According to r2SCAN+U, ZnMn3(P2O7)2 in No. 14 has a modulus of rigidity of 41.3 GPa, a Young's modulus (Y) of 108 GPa, a transverse contraction ratio of 0.30, a theoretical density of 3.87 g/cc, a hydrostatic bulk modulus of 81.6 GPa and a universal elastic anisotropy index of 0.73.
According to HSE06, SiP2 in Pnma has a calculated 1L band gap of 2.24 eV.
According to r2SCAN+U, Tl2NiSnO6 in No. 5 has a Weiss temperature θ_W of -21 K.
According to r2SCAN, MnIr2 in No. 8 has a number of electrons in occupied 3d states per Mn atom of 5.6, an occupied Mn 3d band centre relative to E_F of -3.02 eV, a number of electrons in occupied 5d states per Ir atom of 7.9 and an occupied Ir 5d band centre relative to E_F of -3.69 eV.
According to r2SCAN, VMo2B2 in No. 127 has a 450 nm reflectance of 50 %, a 550 nm reflectance of 57 %, a 633 nm reflectance of 58 % and a 650 nm reflectance of 58 %.
According to HSE06+D3(BJ), SiSbH in R3m (remark: doubtful: it includes the strain energy of another functional's geometry) has a formation energy from the elements of 0.21 eV/atom.
According to r2SCAN+rVV10, Ba3InS4Cl in I4/mcm has a bulk elastic modulus of 44 GPa.
At the r2SCAN level, TaCuSi in No. 62 shows a single-crystal elastic constant C44 of 124 GPa, a single-crystal elastic constant C55 of 106 GPa and a single-crystal elastic constant C66 of 134 GPa.
According to r2SCAN, Sc2Pd5Sn in No. 55 has a N(E_F) of 0.60 per eV per atom.
At the Meep, on r2SCAN level, Sc2O in No. 141 shows a WGP extinction ratio at 365 nm of 17.1 dB and a WGP transmittance at 365 nm of 62 %.
According to PBEsol+DMFT at 600 K with a fixed double counting, Ru5PdGa6 in No. 71 has a magnetic-ion PDOS normalized to the total DOS at the poorer DMFT gap edge (0 when the gap is absent or determined by a wide band) of 0.00 %.
At the r2SCAN level, Cr3Ge in No. 225 (remark: doubtful) shows a volume per atom of 13.2 Å³ per atom.
According to r2SCAN, Ta5VMn4 in No. 123 has an abs(m_spin) on V (SOC) of 0.67 μ_B.
According to r2SCAN, Ca2RuPtN in No. 123 has an average Ca Bader charge of 1.40 e, an average Ru Bader charge of 0.06 e, an average Pt Bader charge of -1.44 e and an average N Bader charge of -1.42 e.
At the r2SCAN level, BaInAl in No. 12 shows a partial DOS of Ba 5d states at E_F per eV and Ba atom of 0.12, a partial DOS of In 5s states at E_F per eV and In atom of 0.031, a partial DOS of In 5p states at E_F per eV and In atom of 0.099 and a partial DOS of Al 3p states at E_F per eV and Al atom of 0.11.
At the r2SCAN+rVV10 level, C7H13InO2 in No. 2 shows a formation energy from the elements of -0.29 eV/atom.
According to r2SCAN, germanium disulphide in No. 122 has a ⟨ħω_LO⟩ of 36 meV.
At the r2SCAN+rVV10 level, LaY4Sb5 in No. 71 shows an unscreened intraband plasma energy of 1.95 eV, a position of the lowest plasmon resonance of 14.67 eV, a total solar absorptance of an opaque surface of 60 %, a visible light transmittance of a 10 nm film of 36 %, a hyperbolic bandwidth of 0.00 eV and an average imaginary part of the interband relative permittivity (800–2500 nm) of 9.0.
At the PBEsol level, MgC4O4 in I41/amd shows a volume per atom of 11.3 Å³ per atom.
According to r2SCAN, Y(CH3ON)2(HCO2)3 in No. 5 (remark: without LO-TO splitting) has a top zone-centre optical mode of 3550 cm-1.
According to r2SCAN, CaYGa in No. 194 has an Im ε_inter at ħω = 0.5 eV of 18, an Im ε_inter at ħω = 0.75 eV of 23, an Im ε_inter at ħω = 1 eV of 27, an Im ε_inter at ħω = 1.25 eV of 27, an Im ε_inter at ħω = 1.5 eV of 39 and an Im ε_inter at ħω = 2 eV of 20.
According to HSE06, As at the Te position next to As at the Te position (As(Te)–As(Te)) in sphalerite-type cadmium(II) telluride has an E_bind for As(Te)⁻ + As(Te)⁻ -> (As(Te)–As(Te))²⁻ (isolated defects minus complex) of -0.31 eV.
At the r2SCAN + SOC level, p-type carriers in Cu3AsS4 in No. 215 (remark: The undoped crystal's own electrons and holes change the coefficient by 10 μV/K or more up to 10²¹ per cm³ at 300 K, up to 10²¹ at 600 K and up to 10²¹ at 900 K, and the second set's often at heavier doping and lower temperature too. Those values hang on the overlap, and on giving electrons and holes the same relaxation time. r2SCAN can close a real gap. HSE06 gives these bands no gap) shows a thermopower S with 1e+18 carriers/cm³ at 900 K of 43 μV/K, a thermopower S with 1e+19 carriers/cm³ at 900 K of 43 μV/K, a thermopower S with 1e+20 carriers/cm³ at 900 K of 44 μV/K and a thermopower S with 1e+21 carriers/cm³ at 900 K of 49 μV/K.
At the r2SCAN level, Cu6GaSi in No. 25 shows a hyperbolic bandwidth of 0.00 eV and an average imaginary part of the interband relative permittivity (800–2500 nm) of 30.
According to LDA, neutral Si on the Rh site (Si(Rh)) (5-fold site) in MgRh6Si4 in No. 187 (33-atom cell, from the pure elements) (remark: doubtful: it includes the strain energy of another functional's geometry) has a defect formation energy of 1.18 eV.
According to r2SCAN + SOC, conduction electrons in BaSr2(PO4)2 in No. 166 has a maximum power factor divided by relaxation time at 300 K of 15 ×10¹⁰ W/(m K² s), a maximum power factor divided by relaxation time at 600 K of 34 ×10¹⁰ W/(m K² s) and a maximum power factor divided by relaxation time at 900 K of 53 ×10¹⁰ W/(m K² s).
At the r2SCAN level, Nb9PdAs7 in No. 174 shows an Im ε_inter at ħω = 3 eV of 15 and an Im ε_inter at ħω = 5 eV of 11.
According to r2SCAN+rVV10, CsKGeTeS2 in No. 12 has a cesium electric field gradient (V_zz) of 3.32 ×10²¹ V/m², an EFG asymmetry (Cs) of 0.46, a size of the Cs NMR quadrupolar coupling C_Q of 0.275 MHz, a highest NQR transition frequency for Cs of 0.058 MHz, a potassium electric field gradient (V_zz) of 1.12 ×10²¹ V/m² and an EFG asymmetry (K) of 0.62.
According to r2SCAN+rVV10, La4Ir2Br in No. 166 has a CIE L* of 62, a CIELAB a* of 9, a b* coordinate in CIELAB colour space of 0.00 and a metric chroma C*_ab of 9.
At the r2SCAN level, LaAl2CmO6 in No. 44 shows a lanthanum electric field gradient (V_zz) of -6.28 ×10²¹ V/m², an EFG asymmetry (La) of 0.71, a size of the La NMR quadrupolar coupling C_Q of 31.3 MHz, a highest NQR transition frequency for La of 6.35 MHz, an aluminum electric field gradient (V_zz) of -0.102 ×10²¹ V/m² and an EFG asymmetry (Al) of 0.45.
According to HSE06+D3, HfGeTe4 in No. 36 (temperature: 300) has a maximum directional lattice thermal conductivity κ_lat at T = 300 K (BTE with HSE06 force constants) of 6.57 W/m·K, a directionally averaged lattice thermal conductivity κ_L of the isotopically pure crystal at 300 K from the HSE06 phonon BTE of 3.85 W/m·K, a four-phonon scattering fraction for heat-carrying phonons at 300 K (BTE, HSE06) of 4.0 %, a cutoff MFP giving half of the total lattice thermal conductivity at 300 K by the BTE with the HSE06 hybrid functional of 47.8 nm, a lattice thermal conductivity along the a axis at 300 K from the Boltzmann transport equation with HSE06 of 6.57 W/m·K and a HSE06-BTE κ_l ∥ b at 300 K of 1.69 W/m·K.
According to HSE06, alpha-BaZrP2O8 in C2/m has a calculated minimum direct energy gap of 6.252 eV.